Formula  Space group  System  Theory  Remark  Result
CdSbAs  C2  (11-2) surface  r²SCAN+rVV10  -  surface energy 0.55 J m⁻²
Hf2Mn3SiH3  R3m  -  r²SCAN  -  magnetic moment 0.00 Bohr magnetons per atom
cubic Ba2IrAgZn6  Fm-3m, cubic  -  r²SCAN  -  nearest-neighbour bond length d(Ir–Zn) 2.42 Å; nearest-neighbour bond length d(Ag–Zn) 2.50 Å; nearest-neighbour bond length d(Ba–Zn) 3.48 Å
triclinic C10H14MgN4O8  P-1, triclinic  -  r²SCAN+rVV10  -  elastic modulus c44 15.6 GPa; elastic modulus c55 11.0 GPa; elastic modulus c66 12.8 GPa; elastic modulus c14 4.4 GPa; elastic modulus c15 -5.7 GPa; elastic modulus c16 -5.7 GPa
hexagonal HfZrAu2Ga2  P-6m2, hexagonal  -  r²SCAN  -  volume 18.3 A^3/atom
orthorhombic GaBP2  Cmmm, orthorhombic  -  GGA-PBEsol  -  incompressibility 106 GPa
orthorhombic CuC5O2N2H3Br  Pmc2_1, orthorhombic  -  r²SCAN+rVV10  -  width of the hyperbolic region 0.66 eV; avg. Im ε_inter for λ from 800 to 2500 nm 0.11
LiPN2  I-42d  (110) surface, ending in N over LiP  r²SCAN  -  surface energy 2.08 J m⁻²
FrK2H3  P-3m1  -  GGA-PBEsol  -  volume 25.2 A^3/atom
orthorhombic HfRhZn  Pnma, orthorhombic  -  r²SCAN+rVV10  -  magnetic moment 0.00 Bohr magnetons per atom
BaTa2O6  P-31m  electrons  HSE06 + SOC  The electrons are so heavy that they may hop rather than move in bands, which the calculation assumes  peak τ-scaled power factor σS²/τ at 300 K 22 ×10¹⁰ W/(m K² s); peak τ-scaled power factor σS²/τ at 600 K 26 ×10¹⁰ W/(m K² s); peak τ-scaled power factor σS²/τ at 900 K 25 ×10¹⁰ W/(m K² s)
tetragonal Zr2TaNi  P4/mmm, tetragonal  -  r²SCAN  -  density of states at the Fermi level 0.74 per eV per atom